DFT results

| compound | symmetry | system | functional | remark | result |
|---|---|---|---|---|---|
| AgAsTeO6 | P-31c | conduction electrons | r2SCAN with spin–orbit coupling | The undoped crystal's own electrons and holes change the coefficient by 10 μV/K or more up to 10¹⁸ per cm³ at 900 K, and the second set's often at heavier doping and lower temperature too. Those values hang on the gap, and on giving electrons and holes the same relaxation time. r2SCAN usually makes a gap too narrow. HSE06 gives these bands a gap of 2.06 eV | Seebeck coefficient at 300 K (doping 1e+18 per cm³) -363 μV/K; Seebeck coefficient at 300 K (doping 1e+19 per cm³) -177 μV/K; Seebeck coefficient at 300 K (doping 1e+20 per cm³) -51 μV/K |
| cuprous hexafluoroantimonate | Fm-3m | - | DFT-r2SCAN | - | energy of formation -2.18 eV/atom |